We ran PET-OMat-S (machine-learned potential) on stumpflite (PtSb) and found that its cell volume V (4 atoms) is 85.43 Å³. When HfZrSi2O8 in Amm2 is calculated with r²SCAN, the cell volume is 267.2 Å³ and the number of formula units Z is 2. We ran r²SCAN on CaIr$_2$Be$_2$ in C2/m and found that its unit cell volume (10 atoms) is 146.9 Å³. We ran r2SCAN+D3(BJ)-ATM on ThOI$_2$ in R3m and found that its unit cell volume (hexagonal axes, 12 atoms) is 350.1 Å³ and its volume per atom is 29.17 Å³. When ZrHfRu$_2$ in Fm-3m is calculated with AM05, the volume of the conventional unit cell is 267.1 Å³ and the number of formula units Z is 4. When Cu$_2$Zr$_2$O$_5$ in P-1 is calculated with r²SCAN, the volume of the unit cell is 225.4 Å³ and the number of atoms in the cell is 18. We ran r2SCAN+D3(BJ) on Cs2Na3LiBiAs in Pm and found that its unit-cell volume is 276.3 Å³ and its number of atoms in the cell is 8. When LaVSe$_4$ in P-6m2 is calculated with PBE+D3(BJ), the unit-cell volume is 147.7 Å³ and the number of atoms in the cell is 6. We ran LDA on Y$_3$MnAl$_3$Si$_2$ in P-62m (remark: not the ground state) and found that its volume of the conventional unit cell (Z = 1) is 163.6 Å³ and its volume per atom is 18.18 Å³. When A15 Nb$_3$Sn is calculated with r²SCAN, the unit cell volume (8 atoms) is 149.2 Å³. When CrNi12In3 in P4/mmm is calculated with r²SCAN, the volume of the conventional unit cell (Z = 1) is 195.0 Å³ and the volume per atom is 12.19 Å³. When Sn$_7$Se$_6$Te in C2/m is calculated with PET-OMat-S (machine-learned potential), the unit cell volume (28 atoms) is 797.1 Å³ and the volume per atom is 28.47 Å³. When NiCu$_3$Al$_2$ in C2/m is calculated with PET-OMat-S (machine-learned potential), the conventional cell volume (Z = 2) is 153.0 Å³. When ordered Mg$_{0.2}$Hg$_{0.8}$Se$_{0.4}$Te$_{0.6}$ in I-4m2 is calculated with PBEsol, the unit cell volume is 633.7 Å³ and the number of atoms in the cell is 20. When ordered RuSn$_{0.25}$Si$_{0.75}$ in R3 is calculated with r²SCAN, the unit cell volume (hexagonal axes, 24 atoms) is 340.4 Å³. When MgReB$_4$ in Pbam is calculated with r²SCAN, the conventional cell volume (24 atoms) is 229.9 Å³.